Simulation summary

Compound	Space group	Theory	Result
Mg3Ag4In2	P-3m1, trigonal	DFT-r2SCAN	cell volume 170.5 Å³; number of atoms in the cell 9
TaVC2	P6_3/mmc, hexagonal	DFT-r2SCAN	cell volume (Z = 2) 80.40 Å³
Pd8GaSn2	Immm	DFT-r2SCAN	volume of the unit cell 357.7 Å³; number of atoms in the cell 22
PtBe4Al	P63mc	DFT-r2SCAN	unit cell volume (12 atoms) 118.4 Å³
In5GaP6	P-4m2, tetragonal	DFT-PBEsol	cell volume V 293.5 Å³; number of atoms in the cell 12
Co4In3Sn3	P2/c, monoclinic	DFT-HSE06	unit cell volume (Z = 2) 341.4 Å³; volume per atom 17.07 Å³
HfAu	P4/nmm, tetragonal	DFT-HSE06	volume of the unit cell 77.59 Å³; number of atoms in the cell 4
ZnSe	R3m	DFT-r2SCAN	volume of the unit cell (hexagonal axes) 409.4 Å³; number of formula units Z 9
Ti2Nb5	C2/m, monoclinic	MACE-MPA-0 (machine-learned potential)	conventional cell volume 252.8 Å³; number of atoms in the cell 14
Ta3HfO8	P2/c	MACE-MPA-0 (machine-learned potential)	volume of the unit cell 253.2 Å³; number of formula units Z 2
GdSn3	Pm-3m	DFT-r2SCAN	cell volume (Z = 1) 104.1 Å³; volume per atom 26.03 Å³
MgLa4Ag2Zn	R-3m, rhombohedral	DFT-r2SCAN	unit cell volume (hexagonal axes) 679.8 Å³; number of formula units Z 3; volume per atom 28.33 Å³
alpha-ZrSi	-	B3LYP	unit cell volume 144.4 Å³; number of atoms in the cell 8; volume per atom 18.05 Å³
MnFe	Pm-3m, cubic	MEAM (force field)	conventional cell volume (Z = 1) 24.03 Å³
Bi3SbSe3Te3	Cm	PBE+D3(BJ)	cell volume V (20 atoms) 610.0 Å³; volume per atom 30.50 Å³
Pt8AgAu	P2/m, monoclinic	DFT-r2SCAN	cell volume V 156.3 Å³; number of formula units Z 1
ZrHfSi2	P21/m	DFT-PBEsol	volume of the unit cell 135.8 Å³; number of atoms in the cell 8
Ga4N3Sb	Pm	DFT-r2SCAN	cell volume (Z = 1) 127.8 Å³
Mg2CdZnSe4	I-42m, tetragonal	r2SCAN+rVV10	cell volume (16 atoms) 409.9 Å³
HfTiFe2	Fm-3m	DFT-r2SCAN	cell volume V 223.8 Å³; number of formula units Z 4; volume per atom 13.99 Å³
Lu3Al5O12	Ia-3d, cubic	DFT-HSE06	unit-cell volume 1688 Å³; number of atoms in the cell 160
NbMoN2	P3m1, trigonal	PET-MAD-S 1.6 (machine-learned potential)	unit cell volume 50.14 Å³; number of atoms in the cell 4
Ca2Au3Si	Pmm2, orthorhombic	DFT-r2SCAN	volume of the unit cell 130.5 Å³; number of formula units Z 1
Sr2Pt2Al3	C2/m	DFT-PBEsol	cell volume V (Z = 2) 303.9 Å³